According to r2SCAN+U+rVV10, cubic perovskite cesium manganese trichloride has an E_f of -1.98 eV atom⁻¹. Experimentally, CsMnCl3 (CsMnCl3-I, rhombohedral, R-3m) has a formation enthalpy of -228.8 kcal/mol (298 K, solution calorimetry).
According to PBEsol, Zn₂Si₂P₃Sb (C2, no. 5) has an electron band mass of 0.27 m₀.